Q: What does r2SCAN meta-GGA give for alpha-yttrium sulfide fluoride?
A: The average Bader volume per Y atom is 12.9 Å^3, the average Bader volume per S atom is 24.2 Å^3 and the average Bader volume per F atom is 11.5 Å^3.

Q: What does r2SCAN+rVV10 give for orthorhombic SnTiZn$_2$N$_4$ (Pmn2$_1$)?
A: The net magnetic moment μ is 0.0 μ_B/atom.

Task: estimate the r2SCAN meta-GGA result for monoclinic Zr$_2$SrF$_{10}$ (C2/c).
Answer: E_above_hull 26 meV/atom, crystal binding energy relative to isolated atoms 5.78 eV per atom and crystallographic density D$_x$ 3.97 g/cm^3

Q: What does HISS give for TaRuAgNi (Pmmm)?
A: The density of states N(E) averaged over approximately E$_F$ ± 0.2 eV is 0.162 states/eV per atom and the average Fermi velocity is 4.360 10⁵ m/s.